Computed values

At the r²SCAN level, UAsSe in P4/nmm, no. 129 shows an arsenic electric field gradient (Vzz) of -28.2 ×10²¹ V/m², an asymmetry parameter η of the As EFG tensor of 0.00, an As NQCC (absolute value) of 212 MHz, a highest ν_NQR(As) of 106 MHz, a selenium electric field gradient (Vzz) of -2.82 ×10²¹ V/m² and an asymmetry parameter η of the Se EFG tensor of 0.00.
At the r²SCAN shifted to the HSE06 gap level, K2Li2SrF7 in C2/m, no. 12 shows an optical absorption edge at 10 μm⁻¹ (direct transitions only) of 0.63 eV and an ideal PCE at 0.5 μm absorber thickness (direct transitions only) of 17.8 %.
According to r²SCAN + SOC, holes in cubic perovskite RbHgF3 in Pm-3m (remark: The undoped crystal's own electrons and holes change the coefficient by 10 μV/K or more up to 10¹⁸ per cm³ at 900 K, and the second set's often at heavier doping and lower temperature too. Those values hang on the gap, and on giving electrons and holes the same relaxation time. r2SCAN usually makes a gap too narrow. HSE06 gives these bands a gap of 2.21 eV) has a thermopower S with 1e+18 carriers/cm³ at 600 K of 738 μV/K, a thermopower S with 1e+19 carriers/cm³ at 600 K of 539 μV/K, a thermopower S with 1e+20 carriers/cm³ at 600 K of 341 μV/K and a thermopower S with 1e+21 carriers/cm³ at 600 K of 144 μV/K.
At the r²SCAN level, Ni7B3 in P63mc shows a rigidity modulus of 74.0 GPa, an E-modulus of 202 GPa, a Poisson's ratio of 0.36, a ρ_calc of 8.23 g/cm^3, a bulk modulus of 243 GPa and a universal elastic anisotropy index of 0.22.
At the r²SCAN level, Rb2Pd3US6 in Fmmm, no. 69 shows an E_f of -1.14 eV/atom.
According to r²SCAN+rVV10, the Sb2SeS2 (10-14) surface in R-3m, no. 166 (Sb-terminated, with S beneath) has a surface energy of 0.33 J m⁻².
According to HSE, CoPtNi2 in P4/mmm, no. 123 (remark: doubtful: the cell isn't fully relaxed) has an elastic constant C13 of 123.0 GPa, an elastic constant C33 of 237.8 GPa, an elastic constant C44 of 105.6 GPa, a highest spin moment of any atom of 2.509 μ_B and a Voigt-Reuss-Hill Poisson ratio ν_VRH of 0.299.
At the r²SCAN level, the (001) surface of α'-Sr2SiO4 in Pnma (ending in Sr over 2 O, from the bulk band edges) shows a surface electron affinity χ of -0.84 eV.
According to r²SCAN+U, Cs4MoF7 in C2/m has a volume of 25.5 Å³ per atom.
According to r²SCAN with HSE06 band edges, Li on Ca's site in breyite (CaSiO3) in P-1 (site 2i at 0.41 0.77 0.35) has a zero-phonon energy for electron capture at a centre of charge 0 of 4.98 eV, a structural relaxation energy after a defect of charge 0 captures an electron of 1.33 eV, an average phonon energy ⟨ħω⟩ for electron trapping at a defect of charge 0 of 75 meV, a lower bound on the Huang–Rhys factor S for electron capture in charge state 0 of 17.6, a classical barrier for electron capture by multiphonon emission at a center of charge 0 of 2.51 eV and an emission peak energy for radiative electron capture in charge state 0 of 3.65 eV.
At the r²SCAN level, La6C2NSe3 in C2/m, no. 12 shows a carbon electric field gradient (Vzz) of 0.39 ×10²¹ V/m², an asymmetry parameter η of the C EFG tensor of 0.03, a nitrogen electric field gradient (Vzz) of 0.25 ×10²¹ V/m², an asymmetry parameter η of the N EFG tensor of 0.20, a N NQCC (absolute value) of 0.123 MHz and a highest ν_NQR(N) of 0.098 MHz.
According to r²SCAN, Ca2Au2Pb in P4/mbm, no. 127 has a bulk modulus of 55 GPa.
According to r²SCAN+rVV10, C19H13IN2O2 in P2_1, no. 4 has a mean Bader atomic volume of carbon of 9.9 Å^3, a mean Bader atomic volume of hydrogen of 6.5 Å^3, a mean Bader atomic volume of oxygen of 18.4 Å^3, a mean Bader atomic volume of nitrogen of 13.5 Å^3 and a mean Bader atomic volume of iodine of 41.7 Å^3.
At the r²SCAN level, an isolated Si impurity in Hf6CO in P-31c, no. 163 (remark: it replaces O; with a chemical potential of -5.67 eV for the replaced atom) shows an enthalpy of dissolution of the solute from its elemental form of 0.76 eV.
According to r²SCAN, Cu2O3 in R-3c, no. 167 (T/K = 300) has a frequency ω at which the normalized cumulative κL of 100 nm grains reaches 50% of 137 1/cm and a frequency ω at which the normalized cumulative κL of 100 nm grains reaches 90% of 268 1/cm.
At the r²SCAN+rVV10 level, BaAl2Se2S2 in Cccm, no. 66 (T/K = 600) shows a phononic part of the thermal conductivity for heat flow along the crystallographic a axis of 2.0 W/mK, a κL along b of 1.2 W/mK and a LTC along the c-axis of 0.94 W/mK.
At the GGA-PBEsol level, boron in an interstitial position (B_i) in ZnZr8N4 in I4/m, no. 87 shows an Eb of one added B atom of 0.40 eV, a partial atomic volume of a single added B atom of 5.4 Å^3 and a net spin moment change of the simulation cell after inserting one boron atom of 0.00 μ_B.
At the r²SCAN level, Mo2AlGe3 in C2, no. 5 (remark: the magnetic order is undecided) shows a maximum magnetic moment on an individual atom of 0.14 μ_B, a net magnetization of 0.04 T, an abs((N_↑ − N_↓)/(N_↑ + N_↓)) at EF of 6 % and a ferromagnetic stabilization energy relative to the lowest competing magnetic order of 0.0 meV per magnetic atom.
According to mTASK, Na2TlNbO4 in I-42m (+1% biaxial strain in the (110) plane) has an average electron effective mass of 0.76 m_0.
According to r²SCAN, Nd2Pd2O7 in Fd-3m has an average electron effective mass of 0.97 m_0.
At the CAM-B3LYP level, CoSb3 skutterudite (based on the r2SCAN crystal structure) shows a calculated minimum vertical gap between the valence and conduction bands of 2.81 eV. Experimentally, it has a band gap of 0.23 eV (skutterudite).
According to HSE, V on Mg's site in Mg2CdTe3 in Cc (site 4a at 0 0.08 0) has a charge-state transition level (0/+) referenced to the VBM of 0.90 eV and a donor ionization energy (0/+) of 1.81 eV.
At the r²SCAN level, CaRh2GaSn in P4/nmm shows a partial DOS of Ca 3d states at EF per eV and Ca atom of 0.28, a partial DOS of Rh 4d states at EF per eV and Rh atom of 0.48, a partial DOS of Ga 4s states at EF per eV and Ga atom of 0.042, a partial DOS of Ga 4p states at EF per eV and Ga atom of 0.44, a partial DOS of Sn 5s states at EF per eV and Sn atom of 0.064 and a partial DOS of Sn 5p states at EF per eV and Sn atom of 0.47.
According to r²SCAN, Hf2Al in P63/mmc has an average Bader charge of Hf of 0.52 e and an average Bader charge of Al of -1.05 e.